We ran r²SCAN+U on Ni3OF5 [P2/m] and found that its number of electrons in occupied 3d states per Ni atom is 8.1, its centre of gravity of the occupied Ni 3d states with respect to the top of the valence band is -2.53 eV, its number of electrons in occupied 2p states per O atom is 4.8, its centre of gravity of the occupied O 2p states with respect to the top of the valence band is -3.16 eV, its number of electrons in occupied 2p states per F atom is 5.7 and its centre of gravity of the occupied F 2p states with respect to the top of the valence band is -3.92 eV.
We ran r²SCAN+rVV10 on LiHgSnI3 [P2_1/m] and found that its number of electrons in occupied 5d states per Hg atom is 10, its centre of gravity of the occupied Hg 5d states with respect to the top of the valence band is -5.12 eV, its number of electrons in occupied 5s states per Sn atom is 2.0, its centre of gravity of the occupied Sn 5s states with respect to the top of the valence band is -5.66 eV, its number of electrons in occupied 5p states per Sn atom is 1.7 and its number of electrons in occupied 5p states per I atom is 5.4.